DFT results

rock-salt YN (Fm-3m) | r2SCANh | heat of formation -1.97 eV atom⁻¹ [expt.: formation enthalpy = -71.5 kcal/mol (fcc, 298 K)]
Sc$_2$B (P-3m1, trigonal), cell parameters taken from Sc$_2$C | r2SCAN+D3(BJ) (remark: without LO-TO splitting) | highest-frequency Γ mode without LO–TO splitting 559 cm-1
NiPr$_2$BaO$_5$ (Immm, orthorhombic) | r2SCAN | mean-field transition temperature T$_{MF}$ without 4f moments 249 K | Curie–Weiss temperature excluding 4f moments -234 K | spin-wave bandwidth 70 meV | fastest spin-wave speed 41 km s⁻¹
lithium orthoniobate (I-43m, cubic), point defect $\mathrm{Er_{Li}}$ | r2SCAN with HSE06 band edges (remark: further charges may be stable) | free-to-bound emission linewidth at 300 K (hole capture in charge state +1) 0.72 eV
SnPb$_2$SrBr$_8$ (P2/m, monoclinic) | r2SCAN+rVV10 | average QTAIM charge of Sr 1.60 e | average QTAIM charge of Pb 1.23 e | average QTAIM charge of Sn 1.23 e | average QTAIM charge of Br -0.66 e
Sc$_6$PN$_2$S$_3$ (C2/m, monoclinic) | r2SCAN | resistivity–mean free path product along the worst axis 34.7 ×10⁻¹⁶ Ω m²
Mg6MnPt5 (Immm) | r2SCAN | electronic density of states N(E$_F$) with SO coupling 0.25 per eV per atom | SOC-corrected cohesive energy 4.02 eV atom⁻¹
fluorite-type platinum dialuminide | HSEsol | near-Fermi-level density of states (DOS, window half-width ≈ 0.4 eV) 0.331 states/eV per atom